Simulation summary

crystal & functional & remark & doping limit in cm⁻³ (log10) \\
\hline
GaSe grown in a hydrogen ambient (10^−2.5 bar, 900 °C, anion share 0.98) with Cd at a doping level of 10^17.4 cm⁻³ & HSE06 defect and phase energies in mass-action equilibrium & in holes, at the solubility limit & 16.03 \\
CuGaSe$_{2}$ doped to 10^19 cm⁻³ with beryllium and prepared at a growth temperature of 880 °C, a copper share of 1 and an anion share of 0.62 & our DFT code (r2SCAN) & in holes, at the solubility limit & 21.01 \\
B-doped Si (10^19.71 cm⁻³) grown at 1200 °C & our DFT code (r2SCAN) & in holes, at the solubility limit & 20.15 \\
GaP with 35% GaAs, doped with 10^18.95 cm⁻³ Be, grown at 1000 °C with anion share 0.45 & HSE (33% exact exchange) defect energies in mass action & in holes, at the solubility limit & 19.69 \\
10^18.45 cm⁻³ Be-doped BP from growth at 1100 °C and anion share 1 & VASP (PBEsol with hybrid band edges) & in holes, at the solubility limit & 18.03 \\
BP incorporating 40% BAs and 10^18.92 beryllium atoms per cm³, grown at 900 °C with anion share 0 under a hydrogen pressure of 10^−3 bar and subsequently heat-treated at 575 °C & VASP (PBEsol with hybrid band edges) & in holes, at the solubility limit & 18.50 \\
10^19.85 cm⁻³ Na-doped SnS from growth at 470 °C and anion share 0.5 & our DFT code (r2SCAN) & in holes, at the solubility limit & 20.41 \\
SiGe:Ga (35% Ge, N_Ga = 10^19.4 cm⁻³, T$_{growth}$ = 400 °C) & HSE (25% exact exchange in Si, 33% in Ge) defect energies in mass action & in holes, at the solubility limit & 18.48 \\
hexagonal 4H-SiC with Al at a doping level of 10^20.3 cm⁻³ (growth conditions: 2100 °C, anion share 1) & our DFT code (r2SCAN) & in holes, at the solubility limit & 20.57 \\
10^19.25 cm⁻³ As-doped ZnTe from growth at 1000 °C and anion share 0.45 & VASP (PBEsol with hybrid band edges) & in holes, at the solubility limit & 19.31 \\
silicon grown at 750 °C under a hydrogen partial pressure of 10^0 bar with indium and tin concentrations of 10^16.1 and 10^20 cm⁻³ respectively & VASP (PBEsol with hybrid band edges) & in holes, at the solubility limit & 15.24 \\
CdTe:Li (50% ZnTe, [Li] = 10^17.25 cm⁻³, growth temperature 1000 °C, anion share 1) & our DFT code (r2SCAN) & in holes, at the solubility limit & 20.50 \\